DFT results

At the r2SCAN+U level, MnCrVO4 (Imma, No. 74) shows a m_e* along b of 5.7 m0, a m_e*[100] of 6.3 m0 and a m_e*[001] of 6.7 m0.
At the r2SCAN+U+rVV10 level, V2O3(OH)2 (C2/m, No. 12) shows a m_e* along b of 1.8 m0, an effective electron mass at 2° to the a direction of 5.9 m0 and an effective mass of electrons at an angle of 2° to the normal of the ab plane of 34 m0.
At the DFT-r2SCAN level, NaMnP (P4/nmm, No. 129) shows a m_e* in the ab plane of 1.3 m0 and a m_e*[001] of 1.9 m0.
At the DFT-r2SCAN level, Li2SrSe2 (P-3m1, No. 164) shows a m_e* in the ab plane of 0.44 m0 and a m_e*[001] of 4.0 m0.
At the r2SCAN+rVV10 level, Ca2YAgSe4 (P2/m, No. 10) shows a m_e* along b of 0.30 m0, a m_e* along [101] of 0.34 m0 and a m_e* along [10−1] of 11 m0.
At the r2SCAN+U level, Mn2Pd3O8 (C2/m, No. 12) shows an effective mass of electrons at an angle of 18° to [101] of 1.1 m0, a m_e* along b of 1.9 m0 and an effective mass of electrons at an angle of 19° to [10−1] of 1.9 m0.
At the r2SCAN+U level, BaCoTe2O8 (C2/m, No. 12) shows a m_e* along b of 0.50 m0, an effective mass of electrons at an angle of 14° to the normal of the ab plane of 0.57 m0 and an effective electron mass at 14° to the a direction of 0.58 m0.
According to r2SCAN+rVV10, CsAl(NH2)4 (P4/n) has a m_e* in the ab plane of 0.40 m0 and a m_e*[001] of 0.43 m0.
According to r2SCAN+rVV10, Cd2ZnSe2S (Cmc21) has a m_e*[001] of 0.13 m0, a m_e*[100] of 0.13 m0 and a m_e* along b of 0.14 m0.
At the DFT-r2SCAN level, K2CrO3(SO4) (P21/c, No. 14) shows a m_e* along b of 10 m0 and a m_e* at 4° from c of 47 m0.
At the r2SCAN+rVV10 level, Ba2OAtF (C2/m) shows an electron effective mass at 3° from the normal to the bc plane of 0.34 m0, a m_e* along b of 0.36 m0 and a m_e* at 3° from c of 0.45 m0.